r²SCAN gives AuPtLa$_{2}$ (Amm2) a mean Bader effective charge Q$_{B}$ of La of 1.50 e, a mean Bader effective charge Q$_{B}$ of Pt of -1.60 e and a mean Bader effective charge Q$_{B}$ of Au of -1.40 e.
r²SCAN gives PtLa$_{2}$O$_{2}$ (I4/mmm) a mean Bader effective charge Q$_{B}$ of La of 1.98 e, a mean Bader effective charge Q$_{B}$ of Pt of -1.31 e and a mean Bader effective charge Q$_{B}$ of O of -1.33 e.
r²SCAN+rVV10 predicts that SnIn$_{2}$CaBr$_{6}$ (R3) has a mean Bader effective charge Q$_{B}$ of Ca of 1.56 e, a mean Bader effective charge Q$_{B}$ of In of 0.75 e, a mean Bader effective charge Q$_{B}$ of Sn of 1.23 e and a mean Bader effective charge Q$_{B}$ of Br of -0.72 e.
r²SCAN predicts that AuFeZr$_{3}$ (Fmmm) has a mean Bader effective charge Q$_{B}$ of Zr of 1.17 e, a mean Bader effective charge Q$_{B}$ of Fe of -1.94 e and a mean Bader effective charge Q$_{B}$ of Au of -1.55 e.
r²SCAN+rVV10 predicts that SiSeS (P21/c) has a mean Bader effective charge Q$_{B}$ of Si of 2.46 e, a mean Bader effective charge Q$_{B}$ of Se of -1.12 e and a mean Bader effective charge Q$_{B}$ of S of -1.34 e.
r²SCAN predicts that PtTl$_{2}$Cs$_{2}$O$_{6}$ (C2/m) has a mean Bader effective charge Q$_{B}$ of Cs of 0.85 e, a mean Bader effective charge Q$_{B}$ of Tl of 1.44 e, a mean Bader effective charge Q$_{B}$ of Pt of 1.63 e and a mean Bader effective charge Q$_{B}$ of O of -1.04 e.
r²SCAN gives YbGeF$_{7}$ (P2$_{1}$) a mean Bader effective charge Q$_{B}$ of Yb of 2.41 e, a mean Bader effective charge Q$_{B}$ of Ge of 2.84 e and a mean Bader effective charge Q$_{B}$ of F of -0.75 e.
r²SCAN gives RhAuS$_{2}$ (C2/c) a mean Bader effective charge Q$_{B}$ of Au of 0.18 e, a mean Bader effective charge Q$_{B}$ of Rh of 0.64 e and a mean Bader effective charge Q$_{B}$ of S of -0.41 e.
r²SCAN+U gives Na2FePdO4 (P2/m) a mean Bader effective charge Q$_{B}$ of Na of 0.87 e, a mean Bader effective charge Q$_{B}$ of Fe of 1.86 e, a mean Bader effective charge Q$_{B}$ of Pd of 1.20 e and a mean Bader effective charge Q$_{B}$ of O of -1.20 e.
r²SCAN+rVV10 predicts that C$_{5}$H$_{5}$BF$_{3}$NO (P$\bar{1}$) has a mean Bader effective charge Q$_{B}$ of C of 0.34 e, a mean Bader effective charge Q$_{B}$ of H of 0.21 e, a mean Bader effective charge Q$_{B}$ of B of 2.50 e, a mean Bader effective charge Q$_{B}$ of O of -1.32 e, a mean Bader effective charge Q$_{B}$ of N of -1.33 e and a mean Bader effective charge Q$_{B}$ of F of -0.86 e.
r²SCAN gives Zn$_{2}$Nb$_{3}$N (P4$_{1}$32) a mean Bader effective charge Q$_{B}$ of Nb of 0.93 e, a mean Bader effective charge Q$_{B}$ of Zn of -0.51 e and a mean Bader effective charge Q$_{B}$ of N of -1.76 e.
r²SCAN gives RhCo$_{4}$Sc$_{5}$ (P4/mmm) a mean Bader effective charge Q$_{B}$ of Sc of 1.45 e, a mean Bader effective charge Q$_{B}$ of Co of -1.41 e and a mean Bader effective charge Q$_{B}$ of Rh of -1.62 e.
r²SCAN predicts that NbGdNaKO$_{5}$ (P4/nmm) has a mean Bader effective charge Q$_{B}$ of K of 0.85 e, a mean Bader effective charge Q$_{B}$ of Na of 0.87 e, a mean Bader effective charge Q$_{B}$ of Gd of 2.20 e, a mean Bader effective charge Q$_{B}$ of Nb of 2.71 e and a mean Bader effective charge Q$_{B}$ of O of -1.33 e.
r²SCAN predicts that RuMnTa$_{6}$ (I4/mmm) has a mean Bader effective charge Q$_{B}$ of Ta of 0.33 e, a mean Bader effective charge Q$_{B}$ of Mn of -0.51 e and a mean Bader effective charge Q$_{B}$ of Ru of -1.47 e.
r²SCAN predicts that Cu$_{2}$RuMg$_{8}$ (Immm) has a mean Bader effective charge Q$_{B}$ of Mg of 1.41 e, a mean Bader effective charge Q$_{B}$ of Ru of -5.22 e and a mean Bader effective charge Q$_{B}$ of Cu of -3.05 e.
r²SCAN gives Sc9Al3O2 (P-3m1) a mean Bader effective charge Q$_{B}$ of Sc of 1.20 e, a mean Bader effective charge Q$_{B}$ of Al of -2.33 e and a mean Bader effective charge Q$_{B}$ of O of -1.60 e.
r²SCAN+rVV10 predicts that Rb3CePu2S6 (C2/m) has a mean Bader effective charge Q$_{B}$ of Rb of 0.80 e, a mean Bader effective charge Q$_{B}$ of Ce of 1.87 e, a mean Bader effective charge Q$_{B}$ of Pu of 1.84 e and a mean Bader effective charge Q$_{B}$ of S of -1.32 e.
r²SCAN predicts that Y10Ge3As3 (P-62m) has a mean Bader effective charge Q$_{B}$ of Y of 1.40 e, a mean Bader effective charge Q$_{B}$ of Ge of -2.29 e and a mean Bader effective charge Q$_{B}$ of As of -2.09 e.
r²SCAN+U predicts that FeTlF$_{6}$ (P$\bar{3}$1c) has a mean Bader effective charge Q$_{B}$ of Tl of 2.01 e, a mean Bader effective charge Q$_{B}$ of Fe of 2.17 e and a mean Bader effective charge Q$_{B}$ of F of -0.70 e.
r²SCAN predicts that Ga$_{2}$Ir$_{2}$LaSr (P$\bar{3}$m1) has a mean Bader effective charge Q$_{B}$ of Sr of 1.40 e, a mean Bader effective charge Q$_{B}$ of La of 1.55 e, a mean Bader effective charge Q$_{B}$ of Ir of -1.56 e and a mean Bader effective charge Q$_{B}$ of Ga of 0.09 e.
r²SCAN gives GaAu$_{2}$BaGe (I$\bar{4}$m2) a mean Bader effective charge Q$_{B}$ of Ba of 1.34 e, a mean Bader effective charge Q$_{B}$ of Au of -0.93 e, a mean Bader effective charge Q$_{B}$ of Ga of 0.38 e and a mean Bader effective charge Q$_{B}$ of Ge of 0.14 e.
r²SCAN+U gives MnHgF$_{6}$ (R$\bar{3}$) a mean Bader effective charge Q$_{B}$ of Hg of 1.45 e, a mean Bader effective charge Q$_{B}$ of Mn of 2.28 e and a mean Bader effective charge Q$_{B}$ of F of -0.62 e.
r²SCAN predicts that Sm$_{3}$PmCe$_{2}$N$_{6}$ (C2/m) has a mean Bader effective charge Q$_{B}$ of Ce of 1.84 e, a mean Bader effective charge Q$_{B}$ of Pm of 1.79 e, a mean Bader effective charge Q$_{B}$ of Sm of 1.80 e and a mean Bader effective charge Q$_{B}$ of N of -1.81 e.
r²SCAN predicts that CuGe$_{2}$As$_{3}$ (Imm2) has a mean Bader effective charge Q$_{B}$ of Cu of 0.21 e, a mean Bader effective charge Q$_{B}$ of Ge of 0.47 e and a mean Bader effective charge Q$_{B}$ of As of -0.38 e.
r²SCAN gives Bi$_{2}$K$_{5}$F$_{12}$ (C2/m) a mean Bader effective charge Q$_{B}$ of K of 0.90 e, a mean Bader effective charge Q$_{B}$ of Bi of 2.38 e and a mean Bader effective charge Q$_{B}$ of F of -0.77 e.
r²SCAN gives Sr5B4TeO14 (P4/mnc) a mean Bader effective charge Q$_{B}$ of Sr of 1.66 e, a mean Bader effective charge Q$_{B}$ of B of 2.40 e, a mean Bader effective charge Q$_{B}$ of Te of 3.41 e and a mean Bader effective charge Q$_{B}$ of O of -1.52 e.
r²SCAN predicts that Ti2S3 (C2/c) has a mean Bader effective charge Q$_{B}$ of Ti of 1.71 e and a mean Bader effective charge Q$_{B}$ of S of -1.14 e.
r²SCAN predicts that KCaAl2F9 (C2221) has a mean Bader effective charge Q$_{B}$ of K of 0.92 e, a mean Bader effective charge Q$_{B}$ of Ca of 1.71 e, a mean Bader effective charge Q$_{B}$ of Al of 2.64 e and a mean Bader effective charge Q$_{B}$ of F of -0.88 e.
r²SCAN gives Na2Rh3O6 (C2/m) a mean Bader effective charge Q$_{B}$ of Na of 0.89 e, a mean Bader effective charge Q$_{B}$ of Rh of 1.41 e and a mean Bader effective charge Q$_{B}$ of O of -1.00 e.
r²SCAN gives Mg$_{2}$LaGeSi (I4mm) a mean Bader effective charge Q$_{B}$ of La of 1.41 e, a mean Bader effective charge Q$_{B}$ of Mg of 1.50 e, a mean Bader effective charge Q$_{B}$ of Ge of -2.20 e and a mean Bader effective charge Q$_{B}$ of Si of -2.21 e.
r²SCAN+U predicts that TiLiO$_{2}$ (P$\bar{1}$) has a mean Bader effective charge Q$_{B}$ of Li of 0.91 e, a mean Bader effective charge Q$_{B}$ of Ti of 1.99 e and a mean Bader effective charge Q$_{B}$ of O of -1.45 e.
r²SCAN gives BeSnAsP (I212121) a mean Bader effective charge Q$_{B}$ of Be of 1.59 e, a mean Bader effective charge Q$_{B}$ of Sn of 0.90 e, a mean Bader effective charge Q$_{B}$ of As of -1.16 e and a mean Bader effective charge Q$_{B}$ of P of -1.34 e.